When n-type carriers in Ag6GeO8S (#141) is calculated with r2SCAN+SOC (remark: The undoped crystal's own electrons and holes change the coefficient by 10 μV/K or more up to 10¹⁹ per cm³ at 300 K, up to 10²⁰ at 600 K and up to 10²⁰ at 900 K, and the second set's often at heavier doping and lower temperature too. Those values hang on the gap, and on giving electrons and holes the same relaxation time. r2SCAN can close a real gap. HSE06 gives these bands a gap of 0.78 eV), the maximum power factor divided by relaxation time at 300 K with a Seebeck coefficient magnitude of at least 100 μV/K is 2.8 ×10¹⁰ W/(m K² s), the maximum power factor divided by relaxation time at 600 K with a Seebeck coefficient magnitude of at least 100 μV/K is 7.7 ×10¹⁰ W/(m K² s) and the maximum power factor divided by relaxation time at 900 K with a Seebeck coefficient magnitude of at least 100 μV/K is 15 ×10¹⁰ W/(m K² s). We ran r2SCAN+SOC on holes in the valence band of stannum indium sulfide (#160) (remark: The undoped crystal's own electrons and holes change the coefficient by 10 μV/K or more up to 10¹⁸ per cm³ at 600 K and up to 10¹⁹ at 900 K, and the second set's often at heavier doping and lower temperature too. Those values, of which some even have their sign reversed, hang on the gap, and on giving electrons and holes the same relaxation time. r2SCAN usually makes a gap too narrow. HSE06 gives these bands a gap of 1.26 eV) and found that its peak thermoelectric power factor per relaxation time at 300 K is 21 ×10¹⁰ W/(m K² s), its peak thermoelectric power factor per relaxation time at 600 K is 31 ×10¹⁰ W/(m K² s) and its peak thermoelectric power factor per relaxation time at 900 K is 40 ×10¹⁰ W/(m K² s).